Calculated properties

formula; space group; functional; result
cubic BiAgCs2F6; No. 225; MACE-MPA-0 (machine-learned potential); volume of the conventional unit cell (40 atoms) 882.8 Å³
cubic SiN2; No. 205; SCAN+rVV10; volume of the conventional unit cell (12 atoms) 87.15 Å³